{"compound": "MnO₄₀S₈Ti₇", "space_group": "P1", "method": "r2SCAN", "volume of the unit cell [Å³]": 723.0, "number of formula units Z": 1, "volume per atom [Å³]": 12.91}
{"compound": "LiSbTe₂", "space_group": "P-3m1", "method": "vdW-DF-cx", "cell volume [Å³]": 112.6, "number of atoms in the cell": 4, "volume per atom [Å³]": 28.14}
{"compound": "AsBiHf₄Pb₄Sr₄", "space_group": "P1", "method": "PET-OMAD-S (machine-learned potential)", "unit cell volume (14 atoms) [Å³]": 393.7}
{"compound": "IrLi₂PdSc₂Sn₂", "space_group": "P-4m2", "method": "r2SCAN", "cell volume V (Z = 1) [Å³]": 135.8, "volume per atom [Å³]": 16.98}
{"compound": "AsPSiZn", "space_group": "R3m", "method": "PBE", "cell volume (hexagonal axes) [Å³]": 252.1, "number of formula units Z": 3}
{"compound": "Sn6STe5", "space_group": "P-3m1", "method": "HSE06", "unit cell volume [Å³]": 368.6, "number of atoms in the cell": 12}
{"compound": "CoNbPd", "space_group": "Imm2", "method": "PET-OMat-S (machine-learned potential)", "remark": "doubtful", "cell volume V [Å³]": 88.83, "number of formula units Z": 2}
{"compound": "ilmenite-type O₃TiZn", "method": "MACE-MPA-0 (machine-learned potential)", "cell volume V (hexagonal axes, Z = 6) [Å³]": 321.9}
{"compound": "Ag₄MnTe₄", "space_group": "I-42m", "method": "r²SCAN+rVV10", "unit cell volume (18 atoms) [Å³]": 510.5}
{"compound": "MgGaP", "space_group": "P4/nmm", "method": "r2SCAN", "unit cell volume [Å³]": 116.1, "number of atoms in the cell": 6}
{"compound": "Mo₂Se₈Zr", "space_group": "P-3m1", "method": "HSE06+D3(BJ)", "volume of the unit cell [Å³]": 292.1, "number of atoms in the cell": 11}
{"compound": "BePb₄S₅", "space_group": "R-3m", "method": "r2SCAN", "unit cell volume (hexagonal axes, 30 atoms) [Å³]": 706.7}
{"compound": "cubic perovskite BaO₃Sn", "method": "r2SCAN", "unit cell volume [Å³]": 70.72, "number of atoms in the cell": 5, "volume per atom [Å³]": 14.14}
{"compound": "AsCaEu", "space_group": "R3m", "method": "r2SCAN", "unit-cell volume (hexagonal axes, Z = 3) [Å³]": 324.1, "volume per atom [Å³]": 36.01}
{"compound": "Cl₅GdRuY₃", "space_group": "P1", "method": "r²SCAN+U", "cell volume (Z = 4) [Å³]": 1087}
{"compound": "Al₄As₃InSb₂", "space_group": "Imm2", "method": "PET-OMAD-S (machine-learned potential)", "unit cell volume [Å³]": 526.4, "number of formula units Z": 2, "volume per atom [Å³]": 26.32}
{"compound": "hexagonal K₃Sb", "method": "PET-OMAD-S (machine-learned potential)", "conventional cell volume [Å³]": 333.3, "number of atoms in the cell": 8}
{"compound": "Mg3Zn3P4", "space_group": "P-43m", "method": "PET-OMat-S (machine-learned potential)", "conventional cell volume [Å³]": 200.3, "number of formula units Z": 1}
{"compound": "GaIn₃Se₄", "space_group": "R3m", "method": "MACE-MPA-0+D3(BJ) (machine-learned potential)", "volume of the conventional unit cell (hexagonal axes) [Å³]": 692.6, "number of formula units Z": 3, "volume per atom [Å³]": 28.86}
{"compound": "Mg₃PdPt₂Sc₃", "space_group": "P-62m", "method": "r2SCAN", "unit cell volume (9 atoms) [Å³]": 170.2, "volume per atom [Å³]": 18.91}
{"compound": "Cu₅Hf₃", "space_group": "P4/mmm", "method": "r2SCAN", "unit-cell volume [Å³]": 121.9, "number of formula units Z": 1}
{"compound": "RhBO3", "space_group": "R-3c", "method": "r2SCAN", "unit cell volume (hexagonal axes, Z = 6) [Å³]": 270.3, "volume per atom [Å³]": 9.010}
{"compound": "AlLa₆Te₂", "space_group": "P-62m", "method": "r²SCAN+D3(BJ)-ATM", "unit cell volume (9 atoms) [Å³]": 288.1, "volume per atom [Å³]": 32.01}
{"compound": "Cu₂Nb₃S₆", "space_group": "Cm", "method": "PBE", "volume of the unit cell (Z = 2) [Å³]": 390.9}
{"compound": "Br₄Cs₂F₂Sn", "space_group": "C2/m", "method": "r2SCAN", "volume of the unit cell (Z = 2) [Å³]": 607.1}
{"compound": "LiO₆VW", "space_group": "P-1", "method": "r²SCAN+rVV10", "unit cell volume (18 atoms) [Å³]": 205.7}
{"compound": "AuCl₃In₂", "space_group": "P-3m1", "method": "PBEsol", "volume of the unit cell (6 atoms) [Å³]": 157.5}
{"compound": "Au₃Li", "space_group": "P4/mmm", "method": "r2SCAN", "cell volume (4 atoms) [Å³]": 65.62}
{"compound": "CaCo₄MgS₈", "space_group": "F-43m", "method": "PBEsol", "unit cell volume [Å³]": 948.5, "number of atoms in the cell": 56}
{"compound": "Ca2YS3", "space_group": "P-3m1", "method": "r2SCAN", "cell volume V [Å³]": 133.4, "number of formula units Z": 1, "volume per atom [Å³]": 22.23}
{"compound": "Be₃Cd₄SeTe₆", "space_group": "Cm", "method": "PBEsol", "conventional cell volume (Z = 2) [Å³]": 772.9}
{"compound": "Au₂Fe₂Pd₅", "space_group": "C2/m", "method": "r2SCAN", "unit cell volume (Z = 2) [Å³]": 271.3}